DFT results

Q: What does r2SCAN give for Li₄ZnN₃H₃ in Imm2?
A: The ΔE_hull is 1 meV per atom, the cohesive energy (E_coh) is 3.18 eV/atom and the volumetric mass density is 2.60 g/cc.

Task: estimate the r2SCAN+rVV10 result for TiSn2SSe5 in P3m1 (on the lattice of HfSn2SSe5).
Answer: calculated smallest direct gap 0.673 eV

Q: What does r2SCAN+rVV10 give for P6/mmm YSi2(10-10) on P21/c ZrO2(111) (remark: this method failed a lab check: work of separation)?
A: The work of separation W_sep is 0.906 J/m².

Q: What does r2SCAN+U shifted to the HSE06 gap give for KCr₃O₅ (potassium chromium oxide) in C2/m?
A: The direct absorption onset at α = 1 μm⁻¹ is 4.52 eV, the calculated excess of the optical onset over the energy gap is 0.35 eV, the direct absorption onset at α = 10 μm⁻¹ is 4.72 eV, the direct absorption coefficient at 589 nm is 0.00 per μm and the η_max of an ideal 0.5 μm thick solar cell (direct transitions only) is 0.0 %.